formula, space group, system, functional, remark, result
CdZn2PBr3, Pm, -, r²SCAN+rVV10, -, bulk over shear modulus 2.42; longitudinal sound speed 3.16 km/s; transverse sound speed 1.63 km/s; mean sound speed 1.83 km/s; Debye temperature 181 K; minimum lattice thermal conductivity 0.40 W/(m K)
NdTeCl, P4/nmm, holes, HSE06 hybrid DFT, -, Seebeck coefficient at 600 K (doping 1e+18 per cm³) 588 μV/K; Seebeck coefficient at 600 K (doping 1e+19 per cm³) 390 μV/K; Seebeck coefficient at 600 K (doping 1e+20 per cm³) 198 μV/K; Seebeck coefficient at 600 K (doping 1e+21 per cm³) 52 μV/K
AgZn2GaSe4, I-42m, -, a fit to the RPA's screening (on r²SCAN's bands), -, inverse range of the screening 1.21 Å⁻¹
Cu3SbS4, Pmn21, "S on Sb's site, in the growth that favours it most", r²SCAN with HSE06 band edges, further charges may be stable, formation energy with Fermi level at valence band top (charge -1) 1.37 eV
Ta4Rh2C, Fd-3m, -, r2SCAN meta-GGA, -, "mean linear thermal expansion at 300 K in the full quasi-harmonic approximation by r2SCAN 7.1 10⁻⁶/K; share of the positive part of the expansion at 300 K that modes with a negative Grüneisen parameter cancel, by r2SCAN 0.00 %; thermal stress on silicon for each kelvin (from the expansion by r2SCAN) 1.61 MPa/K"
yttrium orthoaluminate perovskite, -, -, DSH, -, calculated widest gap near the Fermi level 8.938 eV; calculated gap between filled and empty levels 8.938 eV
FePd6Pt5, Immm, -, r2SCAN meta-GGA, -, volume 14.9 Å³ per atom
Zr6N5, C2/m, -, r2SCAN meta-GGA, -, formation energy -1.80 eV per atom
TaNb11, Immm, -, BEEF-vdW, -, density of states within about 0.4 eV of the Fermi level 1.460 states/eV per atom
SbB2O4F, P3_2, electron carriers, r²SCAN + SOC, -, highest power factor over relaxation time (300 K) 8.7 ×10¹⁰ W/(m K² s); highest power factor over relaxation time (600 K) 11 ×10¹⁰ W/(m K² s); highest power factor over relaxation time (900 K) 11 ×10¹⁰ W/(m K² s)
Sc2OBr3, C2/m, -, r²SCAN+rVV10, -, "electrons per atom (filled shells, Sc 3d) 1.5; band centre from the valence band top (filled shells, Sc 3d) -4.14 eV; electrons per atom (filled shells, O 2p) 4.9; band centre from the valence band top (filled shells, O 2p) -6.17 eV; electrons per atom (filled shells, Br 4p) 5.4; band centre from the valence band top (filled shells, Br 4p) -4.46 eV"
Au2NiAl, P4/mmm, -, r2SCAN meta-GGA, -, mean Bader charge (Au) -1.02 e; mean Bader charge (Ni) 0.14 e; mean Bader charge (Al) 1.89 e
NaBeN, R3m, -, vdW-DF3-opt2, -, formation energy -0.60 eV per atom
Ba2InHfO6, Fm-3m, -, r2SCAN meta-GGA, -, highest NQR line (O) 0.510 MHz
BaCuZnGe2, I-4m2, -, r2SCAN meta-GGA, -, states at the Fermi level 0.31 per eV per atom
CuCdAlO3, Cm, -, revTPSS, doubtful: it includes the strain energy of another functional's geometry, formation energy -1.52 eV per atom